- Sr3Fe3SbSi2O14 [P321]: r2SCAN+U square root of the c-axis mean-square displacement (MSD) of Si at 298 K 0.080 Å, square root of the mean-square displacement (MSD) of Si along an axis normal to c at 298 K 0.083 Å, square root of the c-axis mean-square displacement (MSD) of O at 298 K 0.105 Å, square root of the mean-square displacement (MSD) of O along an axis normal to c at 298 K 0.116 Å
- As2BaO6 [No. 15], at 300 K: DFT-r2SCAN a-axis lattice thermal conductivity 3.8 W/m·K, lattice thermal conductivity along the b axis 3.0 W/m·K, lattice thermal conductivity along [001] 6.0 W/m·K
- C5H9N2O8Y [C2221]: r2SCAN+rVV10 average Bader volume of N 17.5 Å3, average Bader volume of H 4.6 Å3, average Bader volume of Y 12.0 Å3, average Bader volume of C 6.5 Å3, average Bader volume of O 15.5 Å3
- α-O5Te2Tl2, neutral vacant thallium site, site 4e at 0.27 0.55 0.01, Tl-rich: r2SCAN+rVV10 defect formation energy (no ionic relaxation) 2.88 eV, variation of the total magnetic moment 1 Bohr magnetons
- AuCuGeS4Zn [No. 82]: OFR2 (remark: doubtful: the cell and its end members may not have kept one structure) ΔE_mix vs. I-4 Cu2ZnGeS4 and I-4 Au2ZnGeS4 11.32 meV atom⁻¹
- monoclinic hafnium dioxide [No. 14], indium at the hafnium position adjacent to scandium at the hafnium position: DFT-r2SCAN ε(-1/0) − Ev 0.07 eV, ε(-2/-1) − Ev 0.28 eV
- VMn2CoIr2Ga2 [P-4m2]: DFT-r2SCAN DOS(EF) 0.44 per eV per atom
- A-lanthanum(III) oxide: DFT-r2SCAN ΔHf -3.76 eV per atom [measured: formation enthalpy -1793.7 kJ/mol (A-type hexagonal)]
- α-Ga2O3 [R-3c], at 600 K: DFT-r2SCAN median mean free path of heat-carrying phonons 22 nm, median group velocity vg of the heat carriers 3.9 km/s, τ_median of heat-conducting phonons 4.4 ps
- Al3Ba2Ga4In [No. 115]: DFT-r2SCAN 400–700 nm absorption cross section per volume of a sphere in water in the small-particle limit 10 μm²/μm³, 700–1350 nm absorption cross section per volume of a sphere in water in the small-particle limit 4.8 μm²/μm³
- HgMg3Te4 [No. 215]: HSE06+SOC intrinsic Seebeck coefficient at 900 K with DOS scattering -938 μV/K
- Cl6NbRb2 [No. 225]: DFT-HSE06 computed VBM–CBM gap 1.47 eV
- Ag2S3 [No. 43]: HSE06+SOC thermoelectric power of the undoped crystal parallel to the a axis at 900 K 372 μV/K, Sc (undoped, 900 K) 226 μV/K
- CCo2FeZn [No. 12]: DFT-r2SCAN Fe 3d partial density of states at the Fermi level per eV per Fe atom 0.49, Co 3d partial density of states at the Fermi level per eV per Co atom 0.45, Zn 3d partial density of states at the Fermi level per eV per Zn atom 0.008, C 2p partial density of states at the Fermi level per eV per C atom 0.066
- AgOs4Zr5 [No. 123], Ag/Os site exchange, charge: 0: DFT-r2SCAN E_f (close antisite pair) 0.46 eV
- Al2Ba3Sn2 [No. 71]: DFT-PBEsol mass per unit volume 4.83 g cm⁻³, energy relative to competing phases 14 meV atom⁻¹, density of states at the Fermi level 0.40 per eV per atom